Calculations on tetragonal MgLi2SiTe4 (I-42m, no. 121) with MACE-MPA-0 (machine-learned potential) yield a conventional cell volume (Z = 2) of 493.5 Å³.
Calculations on tetragonal intermetallic ZrTi5W2Zn4 (I4/mmm, no. 139) with hybrid DFT (HSE06) yield a conventional cell volume of 390.6 Å³ and a number of formula units Z of 2.
Calculations on monoclinic sodium lanthanum uranium selenide (Na3LaU2Se6) (C2/m, no. 12) with r2SCAN+rVV10 yield a conventional cell volume (Z = 2) of 650.2 Å³.
With PET-MAD-S 1.6 (machine-learned potential), we obtain for tetragonal zinc tin selenide (Zn2SnSe4) (P-42m, no. 111) a conventional cell volume (7 atoms) of 179.4 Å³.
Calculations on monoclinic sodium silver manganese chloride (NaAg4Mn2Cl12) (P2/m, no. 10) with r2SCAN+U+rVV10 yield a conventional cell volume (19 atoms) of 448.8 Å³.
Calculations on hexagonal SbSeBr (P6_3mc, no. 186) with PBEsol+D3 yield a conventional cell volume (Z = 2) of 170.9 Å³ and a volume per atom of 28.49 Å³.
With r2SCAN+D3(BJ), we obtain for trigonal Ta2ReS4Se2 (P3m1, no. 156) a conventional cell volume (Z = 1) of 181.4 Å³.
With DFT (r2SCAN), we obtain for rhombohedral intermetallic MnCo2Al4 (R-3m, no. 166) a conventional cell volume (hexagonal axes, 21 atoms) of 277.8 Å³ and a volume per atom of 13.23 Å³.
With rigid-ion Morse (force field), we obtain for wurtzite MgO (P6_3mc, no. 186) a conventional cell volume (4 atoms) of 48.24 Å³.
Calculations on W2NbS2Se2Te2 (P3m1) with rev-vdW-DF2 yield a conventional cell volume of 197.4 Å³, a number of formula units Z of 1 and a volume per atom of 21.94 Å³.
Calculations on HfAuAl (F-43m) with MS2 yield a conventional cell volume of 241.0 Å³ and a number of atoms in the cell of 12.
Calculations on tetragonal BSi2P (I-42d, no. 122) with DFT (PBEsol) yield a conventional cell volume (Z = 4) of 241.2 Å³.
With r2SCAN+rVV10, we obtain for CrSiTe3 (R-3) a conventional cell volume (hexagonal axes, 30 atoms) of 837.9 Å³.
With PET-OMat (a learned potential that was trained on PBE), at its own relaxed structure and not DFT's, we obtain for orthorhombic KCN (Pmmn, no. 59) a conventional cell volume of 141.7 Å³, a number of formula units Z of 2 and a volume per atom of 23.62 Å³.
Calculations on tetragonal silver germanide (Ag8Ge) (I4/mmm, no. 139) with r2SCAN+rVV10 yield a conventional cell volume of 305.5 Å³ and a number of atoms in the cell of 18.
Calculations on monoclinic Ag2InGaGeO6 (C2, no. 5) with DFT (PBEsol) yield a conventional cell volume of 299.2 Å³ and a number of formula units Z of 2.